Computed values

When ordered Ga0.625Al0.375As [P-4] is calculated with DFT-r2SCAN, the unit cell volume (16 atoms) is 365.0 Å³.

When AgF [P6_3/mmc] is calculated with PET-MAD-S 1.6 (machine-learned potential), the unit cell volume is 57.17 Å³ and the number of formula units Z is 2.